First-principles data

crystal  space group  theory  energy offset between the first and second valence bands [eV]
Mg2ZnS3  Cc, monoclinic  r2SCAN meta-GGA  0.00
Ag2(NO3)Cl  Pnma, orthorhombic  r2SCAN meta-GGA  0.00
LaScTe3  Pnma, orthorhombic  r2SCAN+rVV10  0.07
BaNb2V2O11  R-3m, rhombohedral  r2SCAN meta-GGA  0.08
Tb5C2Br9  P21/c, monoclinic  r2SCAN+rVV10  0.00
CsBa2Br5  P21/c, monoclinic  r2SCAN+rVV10  0.00
SrHgO2  R-3m, rhombohedral  r2SCAN meta-GGA  0.00
MgInGaS4  I-4, tetragonal  r2SCAN meta-GGA  0.00